Computed values

| Formula | Symmetry | Functional | Result |
|---|---|---|---|
| monoclinic intermetallic W₅Mo₄ | #12 | DFT (r2SCAN) | ΔE_hull 5 meV per atom; cohesive energy of the solid 6.93 eV per atom; electronic density of states at the Fermi level N(EF) 0.45 per eV per atom; γ_bare 9.63 mJ/(mol K²); density 15.23 g/cm^3; ΔEf with SOC 0.006 eV per atom |
| tetragonal intermetallic Ta₄ZnGa | #124 | DFT (r2SCAN) | ΔE_hull 34 meV per atom; cohesive energy of the solid 6.19 eV per atom; electronic density of states at the Fermi level N(EF) 0.57 per eV per atom; γ_bare 8.04 mJ/(mol K²); density 14.32 g/cm^3; ΔEf with SOC -0.176 eV per atom |
| rhombohedral intermetallic Ga₂AlSn | #166 | DFT (r2SCAN) | ΔE_hull 130 meV per atom; cohesive energy of the solid 3.00 eV per atom; electronic density of states at the Fermi level N(EF) 0.40 per eV per atom; γ_bare 3.72 mJ/(mol K²); density 5.89 g/cm^3; ΔEf with SOC 0.131 eV per atom |
| tetragonal intermetallic Rh₂NbIn | #139 | DFT (r2SCAN) | ΔE_hull 0.0 meV per atom; cohesive energy of the solid 5.45 eV per atom; electronic density of states at the Fermi level N(EF) 0.50 per eV per atom; γ_bare 4.68 mJ/(mol K²); density 10.71 g/cm^3 |